Calculations on orthorhombic CoIrRhTa in Pmmm, No. 47 with r2SCAN meta-GGA yield a stiffness matrix element C11 of 443 GPa, a stiffness matrix element C12 of 228 GPa, a stiffness matrix element C13 of 205 GPa, a stiffness matrix element C22 of 351 GPa, a stiffness matrix element C23 of 182 GPa and a stiffness matrix element C33 of 384 GPa.